DFT results

According to r2SCAN meta-GGA, TaMnIrPt (Pmmm) has a ΔE_hull of 91 meV per atom, an E_coh per atom of 6.61 eV/atom, a D(E_F) of 0.50 per eV per atom, a Sommerfeld parameter γ from the bare DOS at E_F of 4.76 mJ/(mol K²), a calculated density of 17.32 g cm⁻³ and a DFT+SOC formation energy of -0.612 eV/atom.
At the r2SCAN+U level, CoV2F9 (C2) shows a ΔE_hull of 31 meV per atom, a D(E_F) of 0.16 per eV per atom, a Sommerfeld parameter γ from the bare DOS at E_F of 4.6 mJ/(mol K²) and a calculated density of 3.20 g cm⁻³.
At the r2SCAN meta-GGA level, PdSb2O4 (P4/ncc) shows a ΔE_hull of 125 meV per atom, an E_coh per atom of 4.10 eV/atom, a D(E_F) of 0.11 per eV per atom, a Sommerfeld parameter γ from the bare DOS at E_F of 1.89 mJ/(mol K²), a calculated density of 6.28 g cm⁻³ and a DFT+SOC formation energy of -1.150 eV/atom.
According to r2SCAN meta-GGA, Ti6NbBi (Amm2) has a ΔE_hull of 38 meV per atom, an E_coh per atom of 4.66 eV/atom, a D(E_F) of 0.97 per eV per atom, a Sommerfeld parameter γ from the bare DOS at E_F of 18.32 mJ/(mol K²), a calculated density of 6.71 g cm⁻³ and a DFT+SOC formation energy of -0.039 eV/atom.
According to r2SCAN meta-GGA, Ag2Au9Ga4 (P-3m1) has a ΔE_hull of 81 meV per atom, an E_coh per atom of 3.26 eV/atom, a D(E_F) of 0.33 per eV per atom, a Sommerfeld parameter γ from the bare DOS at E_F of 11.7 mJ/(mol K²), a calculated density of 13.91 g cm⁻³ and a DFT+SOC formation energy of -0.072 eV/atom.
According to r2SCAN meta-GGA, Au5Zn3In (P6_3/mcm) has a ΔE_hull of 85 meV per atom, an E_coh per atom of 2.80 eV/atom, a D(E_F) of 0.20 per eV per atom, a Sommerfeld parameter γ from the bare DOS at E_F of 4.32 mJ/(mol K²), a calculated density of 14.09 g cm⁻³ and a DFT+SOC formation energy of -0.143 eV/atom.
According to r2SCAN meta-GGA, Y3Pd2Au (P4/mmm) has a ΔE_hull of 43 meV per atom, an E_coh per atom of 4.89 eV/atom, a D(E_F) of 0.61 per eV per atom, a Sommerfeld parameter γ from the bare DOS at E_F of 8.70 mJ/(mol K²), a calculated density of 8.52 g cm⁻³ and a DFT+SOC formation energy of -0.899 eV/atom.
According to r2SCAN meta-GGA, Hf3V8W (P3m1) has a ΔE_hull of 33 meV per atom, an E_coh per atom of 5.36 eV/atom, a D(E_F) of 1.53 per eV per atom, a Sommerfeld parameter γ from the bare DOS at E_F of 43.3 mJ/(mol K²), a calculated density of 10.04 g cm⁻³ and a DFT+SOC formation energy of 0.003 eV/atom.
According to r2SCAN meta-GGA, MoRh3Al2 (P4/mmm) has a ΔE_hull of 33 meV per atom, an E_coh per atom of 5.67 eV/atom, a D(E_F) of 0.29 per eV per atom, a Sommerfeld parameter γ from the bare DOS at E_F of 4.08 mJ/(mol K²) and a calculated density of 9.32 g cm⁻³.
At the r2SCAN meta-GGA level, Yb2Au3Sn2 (R-3m) shows a ΔE_hull of 0.0 meV per atom, an E_coh per atom of 3.72 eV/atom, a D(E_F) of 0.60 per eV per atom, a Sommerfeld parameter γ from the bare DOS at E_F of 9.94 mJ/(mol K²), a calculated density of 12.48 g cm⁻³ and a DFT+SOC formation energy of -0.756 eV/atom.
At the r2SCAN+rVV10 level, NiIn2Te4 (P1) shows a ΔE_hull of 70 meV per atom, an E_coh per atom of 3.18 eV/atom, a D(E_F) of 0.04 per eV per atom, a Sommerfeld parameter γ from the bare DOS at E_F of 0.63 mJ/(mol K²), a calculated density of 5.91 g cm⁻³ and a DFT+SOC formation energy of -0.288 eV/atom.
At the r2SCAN meta-GGA level, Hf2TiNi2 (Immm) shows a ΔE_hull of 73 meV per atom, an E_coh per atom of 5.67 eV/atom, a D(E_F) of 0.97 per eV per atom, a Sommerfeld parameter γ from the bare DOS at E_F of 11.40 mJ/(mol K²), a calculated density of 10.57 g cm⁻³ and a DFT+SOC formation energy of -0.333 eV/atom.
According to r2SCAN meta-GGA, La3Au2In3 (P-62m) has a ΔE_hull of 45 meV per atom, an E_coh per atom of 4.00 eV/atom, a D(E_F) of 0.62 per eV per atom, a Sommerfeld parameter γ from the bare DOS at E_F of 11.76 mJ/(mol K²), a calculated density of 8.64 g cm⁻³ and a DFT+SOC formation energy of -0.789 eV/atom.
At the r2SCAN meta-GGA level, Ca4Au3In (Pmmm) shows a ΔE_hull of 48 meV per atom, an E_coh per atom of 3.36 eV/atom, a D(E_F) of 0.45 per eV per atom, a Sommerfeld parameter γ from the bare DOS at E_F of 8.40 mJ/(mol K²), a calculated density of 7.31 g cm⁻³ and a DFT+SOC formation energy of -0.741 eV/atom.
At the r2SCAN meta-GGA level, V6Cr2Ga (C2/m) shows a ΔE_hull of 96 meV per atom, an E_coh per atom of 4.24 eV/atom, a D(E_F) of 0.88 per eV per atom, a Sommerfeld parameter γ from the bare DOS at E_F of 18.63 mJ/(mol K²) and a calculated density of 6.64 g cm⁻³.
At the r2SCAN meta-GGA level, Au3In2Sn2 (C2/m) shows a ΔE_hull of 79 meV per atom, an E_coh per atom of 3.22 eV/atom, a D(E_F) of 0.39 per eV per atom, a Sommerfeld parameter γ from the bare DOS at E_F of 6.44 mJ/(mol K²), a calculated density of 10.59 g cm⁻³ and a DFT+SOC formation energy of -0.137 eV/atom.
At the r2SCAN meta-GGA level, MnZn5 (Cmmm) shows a ΔE_hull of 8 meV per atom, an E_coh per atom of 1.82 eV/atom, a D(E_F) of 0.30 per eV per atom, a Sommerfeld parameter γ from the bare DOS at E_F of 4.20 mJ/(mol K²) and a calculated density of 7.57 g cm⁻³.
At the r2SCAN meta-GGA level, CaMn4In8 (I4/mmm) shows a ΔE_hull of 30 meV per atom, an E_coh per atom of 2.78 eV/atom, a D(E_F) of 0.42 per eV per atom, a Sommerfeld parameter γ from the bare DOS at E_F of 12.9 mJ/(mol K²) and a calculated density of 6.98 g cm⁻³.
According to r2SCAN meta-GGA, Y2Rh5InGa2 (P4/mbm) has a ΔE_hull of 0.0 meV per atom, an E_coh per atom of 5.19 eV/atom, a D(E_F) of 0.43 per eV per atom, a Sommerfeld parameter γ from the bare DOS at E_F of 10.2 mJ/(mol K²) and a calculated density of 9.22 g cm⁻³.
At the r2SCAN meta-GGA level, Ba2Ir3CuSn4 (P-4m2) shows a ΔE_hull of 62 meV per atom, an E_coh per atom of 4.67 eV/atom, a D(E_F) of 0.66 per eV per atom, a Sommerfeld parameter γ from the bare DOS at E_F of 15.5 mJ/(mol K²), a calculated density of 9.82 g cm⁻³ and a DFT+SOC formation energy of -0.421 eV/atom.
According to r2SCAN+rVV10, La4SiBi2 (I-42d) has a ΔE_hull of 19 meV per atom, an E_coh per atom of 4.84 eV/atom, a D(E_F) of 0.66 per eV per atom, a Sommerfeld parameter γ from the bare DOS at E_F of 10.92 mJ/(mol K²), a calculated density of 7.35 g cm⁻³ and a DFT+SOC formation energy of -1.002 eV/atom.
At the r2SCAN meta-GGA level, Ni6AlGe (P4/mmm) shows a ΔE_hull of 41 meV per atom, an E_coh per atom of 4.72 eV/atom, a D(E_F) of 0.65 per eV per atom, a Sommerfeld parameter γ from the bare DOS at E_F of 12.16 mJ/(mol K²) and a calculated density of 8.51 g cm⁻³.
At the r2SCAN meta-GGA level, SrPt2In4 (Pnma) shows a ΔE_hull of 20 meV per atom, an E_coh per atom of 3.95 eV/atom, a D(E_F) of 0.40 per eV per atom, a Sommerfeld parameter γ from the bare DOS at E_F of 6.65 mJ/(mol K²), a calculated density of 9.95 g cm⁻³ and a DFT+SOC formation energy of -0.681 eV/atom.
At the r2SCAN meta-GGA level, Ti5Pt4Au (P4/mmm) shows a ΔE_hull of 27 meV per atom, an E_coh per atom of 5.83 eV/atom, a D(E_F) of 0.63 per eV per atom, a Sommerfeld parameter γ from the bare DOS at E_F of 14.8 mJ/(mol K²), a calculated density of 12.91 g cm⁻³ and a DFT+SOC formation energy of -0.875 eV/atom.
At the r2SCAN meta-GGA level, Sr2TiPt4Ga3 (P-4m2) shows a ΔE_hull of 33 meV per atom, an E_coh per atom of 4.86 eV/atom, a D(E_F) of 0.42 per eV per atom, a Sommerfeld parameter γ from the bare DOS at E_F of 10.0 mJ/(mol K²), a calculated density of 10.24 g cm⁻³ and a DFT+SOC formation energy of -0.896 eV/atom.
At the r2SCAN meta-GGA level, quasi-skutterudite Ca3Co4Sn13 shows a ΔE_hull of 53 meV per atom, an E_coh per atom of 3.57 eV/atom, a D(E_F) of 0.54 per eV per atom, a Sommerfeld parameter γ from the bare DOS at E_F of 25.4 mJ/(mol K²), a calculated density of 7.21 g cm⁻³ and a DFT+SOC formation energy of -0.193 eV/atom.
At the r2SCAN meta-GGA level, Pd5Zn2Sb (Fmm2) shows a ΔE_hull of 107 meV per atom, an E_coh per atom of 3.66 eV/atom, a D(E_F) of 0.35 per eV per atom, a Sommerfeld parameter γ from the bare DOS at E_F of 6.56 mJ/(mol K²), a calculated density of 10.63 g cm⁻³ and a DFT+SOC formation energy of -0.403 eV/atom.
At the r2SCAN meta-GGA level, SrPdCu (Imma) shows a ΔE_hull of 45 meV per atom, an E_coh per atom of 3.62 eV/atom, a D(E_F) of 0.25 per eV per atom, a Sommerfeld parameter γ from the bare DOS at E_F of 1.80 mJ/(mol K²) and a calculated density of 7.35 g cm⁻³.
At the r2SCAN meta-GGA level, Zr4Ga2Al9Si (Pmmm) shows a ΔE_hull of 23 meV per atom, an E_coh per atom of 4.60 eV/atom, a D(E_F) of 0.27 per eV per atom, a Sommerfeld parameter γ from the bare DOS at E_F of 10.2 mJ/(mol K²) and a calculated density of 4.72 g cm⁻³.
At the r2SCAN meta-GGA level, Y2Ru3Cu (R-3m) shows a ΔE_hull of 13 meV per atom, an E_coh per atom of 5.46 eV/atom, a D(E_F) of 0.83 per eV per atom, a Sommerfeld parameter γ from the bare DOS at E_F of 11.76 mJ/(mol K²) and a calculated density of 8.70 g cm⁻³.
At the r2SCAN+rVV10 level, Tl2Cu2PuSe4 (C2/m) shows a ΔE_hull of 0.0 meV per atom, an E_coh per atom of 3.86 eV/atom, a D(E_F) of 0.34 per eV per atom, a Sommerfeld parameter γ from the bare DOS at E_F of 7.29 mJ/(mol K²), a calculated density of 8.31 g cm⁻³ and a DFT+SOC formation energy of -0.782 eV/atom.
At the r2SCAN meta-GGA level, Ca6Mg2In (P-3m1) shows a ΔE_hull of 72 meV per atom, an E_coh per atom of 2.18 eV/atom, a D(E_F) of 0.94 per eV per atom, a Sommerfeld parameter γ from the bare DOS at E_F of 20.07 mJ/(mol K²) and a calculated density of 2.19 g cm⁻³.